With HSE06 hybrid DFT, we obtain for Bi on the Al site in a-Al$_{0.4}$O$_{0.6}$ (⟨…⟩ over sites) (remark: this method missed its lab check; a learned potential made the glass) a vertical level above valence band (charge +2 to +1) of 2.74 eV, a vertical level below conduction band (charge +2 to +1) of 2.70 eV, a vertical level above valence band (charge +1 to 0) of 2.76 eV, a vertical level below conduction band (charge +1 to 0) of 2.68 eV, a vertical level above valence band (charge -1 to 0) of 3.05 eV and a vertical level below conduction band (charge -1 to 0) of 2.42 eV.
With HSE06 hybrid DFT, we obtain for La on Al's site in amorphous Al2SiO5 (mean over sites) (remark: this method missed its lab check; a learned potential made the glass; HSE06 spreads holes too much in silica; only 1 of 6 sites gave a value) a vertical level above valence band (charge -1 to 0) of 2.82 eV and a vertical level below conduction band (charge -1 to 0) of 2.75 eV.
With HSE06 hybrid DFT, we obtain for interstitial C in amorphous HfAl2O5 (mean over sites) (remark: this method missed its lab check; a learned potential made the glass) a vertical level above valence band (charge +1 to +2) of 1.67 eV, a vertical level below conduction band (charge +1 to +2) of 4.06 eV, a vertical level above valence band (charge +1 to 0) of 5.40 eV, a vertical level below conduction band (charge +1 to 0) of 0.33 eV, a vertical level above valence band (charge 0 to +1) of 1.43 eV and a vertical level below conduction band (charge 0 to +1) of 4.30 eV.
With HSE06 hybrid DFT, we obtain for As on O's site in amorphous Si2N2O (mean over sites) (remark: this method missed its lab check in oxides; a learned potential made the glass) a vertical level above valence band (charge -1 to 0) of 1.15 eV and a vertical level below conduction band (charge -1 to 0) of 3.53 eV.
With HSE06 hybrid DFT, we obtain for C substituting for Si (C_Si) in a-HfSiO4 (mean value for the sites sampled) (remark: this method missed its lab check; a learned potential made the glass; only 3 of 6 sites gave a value) a vertical level above valence band (charge -1 to 0) of 2.14 eV and a vertical level below conduction band (charge -1 to 0) of 3.82 eV.
With HSE06 hybrid DFT, we obtain for Zr substituting for Sc (Zr_Sc) in a-Sc2O3 (mean value for the sites sampled) (remark: this method missed its lab check; a learned potential made the glass) a vertical level above valence band (charge 0 to +1) of 3.61 eV, a vertical level below conduction band (charge 0 to +1) of 1.88 eV, a vertical level above valence band (charge -1 to 0) of 4.13 eV and a vertical level below conduction band (charge -1 to 0) of 1.36 eV.
Calculations on a Cu interstitial (Cu_i) in a-Ga2O3 (mean value for the sites sampled) with HSE06 hybrid DFT (remark: this method missed its lab check; a learned potential made the glass) yield a vertical level above valence band (charge +2 to +1) of 3.58 eV, a vertical level below conduction band (charge +2 to +1) of 0.17 eV, a vertical level above valence band (charge +1 to +2) of 0.51 eV, a vertical level below conduction band (charge +1 to +2) of 3.24 eV, a vertical level above valence band (charge -1 to 0) of 2.00 eV and a vertical level below conduction band (charge -1 to 0) of 1.76 eV.
Calculations on Ir substituting for In (Ir_In) in a-InGaZnO4 (mean value for the sites sampled) with HSE06 hybrid DFT (remark: this method missed its lab check; a learned potential made the glass; often inside a band) yield a vertical level above valence band (charge +1 to 0) of 3.03 eV and a vertical level below conduction band (charge +1 to 0) of -0.32 eV.
With HSE06 hybrid DFT, we obtain for a B interstitial (B_i) in a-Y2O3 (mean value for the sites sampled) (remark: this method missed its lab check; a learned potential made the glass; only 2 of 6 sites gave a value) a vertical level above valence band (charge +2 to +1) of 5.06 eV and a vertical level below conduction band (charge +2 to +1) of 0.14 eV.
Calculations on Cl substituting for O (Cl_O) in a-Al2MgO4 (mean value for the sites sampled) with HSE06 hybrid DFT (remark: this method missed its lab check; a learned potential made the glass; only 2 of 6 sites gave a value) yield a vertical level above valence band (charge 0 to +1) of 2.58 eV and a vertical level below conduction band (charge 0 to +1) of 2.46 eV.
With HSE06 hybrid DFT, we obtain for Br substituting for O (Br_O) in a-Hf2Si2N2O5 (mean value for the sites sampled) (remark: this method missed its lab check in oxides; a learned potential made the glass; only 1 of 6 sites gave a value) a vertical level above valence band (charge 0 to +1) of 1.91 eV, a vertical level below conduction band (charge 0 to +1) of 2.27 eV, a vertical level above valence band (charge 0 to -1) of 4.29 eV, a vertical level below conduction band (charge 0 to -1) of -0.11 eV, a vertical level above valence band (charge -1 to 0) of 2.62 eV and a vertical level below conduction band (charge -1 to 0) of 1.56 eV.
With HSE06 hybrid DFT, we obtain for Ga substituting for Si (Ga_Si) in a-Si4N2O5 (mean value for the sites sampled) (remark: this method missed its lab check in oxides; a learned potential made the glass; HSE06 spreads holes too much in silica; only 3 of 6 sites gave a value) a vertical level above valence band (charge -2 to -1) of 3.41 eV and a vertical level below conduction band (charge -2 to -1) of 2.21 eV.
With HSE06 hybrid DFT, we obtain for Cr substituting for Ti (Cr_Ti) in a-TiO2 (mean value for the sites sampled) (remark: this method missed its lab check; a learned potential made the glass) a vertical level above valence band (charge 0 to +1) of 0.41 eV, a vertical level below conduction band (charge 0 to +1) of 3.83 eV, a vertical level above valence band (charge 0 to -1) of 3.38 eV, a vertical level below conduction band (charge 0 to -1) of 0.86 eV, a vertical level above valence band (charge -1 to 0) of 0.84 eV and a vertical level below conduction band (charge -1 to 0) of 3.40 eV.
With HSE06 hybrid DFT, we obtain for Nb substituting for La (Nb_La) in a-La2Si2O7 (mean value for the sites sampled) (remark: this method missed its lab check; a learned potential made the glass) a vertical level above valence band (charge +2 to +1) of 4.71 eV, a vertical level below conduction band (charge +2 to +1) of 1.12 eV, a vertical level above valence band (charge +1 to +2) of 1.78 eV, a vertical level below conduction band (charge +1 to +2) of 4.06 eV, a vertical level above valence band (charge +1 to 0) of 5.40 eV and a vertical level below conduction band (charge +1 to 0) of 0.46 eV.
With HSE06 hybrid DFT, we obtain for Si substituting for Nb (Si_Nb) in a-Nb2O5 (mean value for the sites sampled) (remark: this method missed its lab check; a learned potential made the glass) a vertical level above valence band (charge 0 to -1) of 3.13 eV and a vertical level below conduction band (charge 0 to -1) of 1.20 eV.
With HSE06 hybrid DFT, we obtain for C substituting for Ge (C_Ge) in a-GeO2 (mean value for the sites sampled) (remark: this method missed its lab check; a learned potential made the glass) a vertical level above valence band (charge +1 to 0) of 3.30 eV and a vertical level below conduction band (charge +1 to 0) of 1.89 eV.
With HSE06 hybrid DFT, we obtain for C substituting for O (C_O) in a-La2O3 (mean value for the sites sampled) (remark: this method missed its lab check; a learned potential made the glass) a vertical level above valence band (charge -2 to -1) of 2.42 eV and a vertical level below conduction band (charge -2 to -1) of 2.35 eV.
Calculations on a Ti interstitial (Ti_i) in a-HfO2 (mean value for the sites sampled) with HSE06 hybrid DFT (remark: this method missed its lab check; a learned potential made the glass) yield a vertical level above valence band (charge +2 to +3) of 2.68 eV, a vertical level below conduction band (charge +2 to +3) of 2.97 eV, a vertical level above valence band (charge +1 to +2) of 3.49 eV and a vertical level below conduction band (charge +1 to +2) of 2.18 eV.
With HSE06 hybrid DFT, we obtain for Al on Ti's site in amorphous SrTiO3 (mean over sites) (remark: this method missed its lab check; a learned potential made the glass) a vertical level above valence band (charge 0 to -1) of 2.87 eV and a vertical level below conduction band (charge 0 to -1) of 1.94 eV.
With HSE06 hybrid DFT, we obtain for O vacancy in amorphous TeO2 (mean over sites) (remark: this method missed its lab check; a learned potential made the glass) a vertical level above valence band (charge +1 to +2) of 0.37 eV, a vertical level below conduction band (charge +1 to +2) of 3.55 eV, a vertical level above valence band (charge +1 to 0) of 2.96 eV, a vertical level below conduction band (charge +1 to 0) of 0.96 eV, a vertical level above valence band (charge 0 to +1) of 0.68 eV and a vertical level below conduction band (charge 0 to +1) of 3.24 eV.
With HSE06 hybrid DFT, we obtain for Cl substituting for O (Cl_O) in a-SiO2 (mean value for the sites sampled) (remark: this method missed its lab check; a learned potential made the glass; HSE06 spreads holes too much in silica; only 3 of 6 sites gave a value) a vertical level above valence band (charge 0 to +1) of 2.17 eV, a vertical level below conduction band (charge 0 to +1) of 5.34 eV, a vertical level above valence band (charge 0 to -1) of 7.44 eV and a vertical level below conduction band (charge 0 to -1) of 0.07 eV.
With HSE06 hybrid DFT, we obtain for P substituting for Al (P_Al) in a-AlN (mean value for the sites sampled) (remark: this method missed its lab check in oxides; a learned potential made the glass) a vertical level above valence band (charge +1 to +2) of 0.01 eV, a vertical level below conduction band (charge +1 to +2) of 3.53 eV, a vertical level above valence band (charge +1 to 0) of 2.74 eV, a vertical level below conduction band (charge +1 to 0) of 0.78 eV, a vertical level above valence band (charge 0 to +1) of 0.20 eV and a vertical level below conduction band (charge 0 to +1) of 3.34 eV.
With HSE06 hybrid DFT, we obtain for Ti substituting for Sn (Ti_Sn) in a-SnO2 (mean value for the sites sampled) (remark: this method missed its lab check; a learned potential made the glass; only 2 of 6 sites gave a value) a vertical level above valence band (charge -1 to 0) of 2.52 eV and a vertical level below conduction band (charge -1 to 0) of -0.18 eV.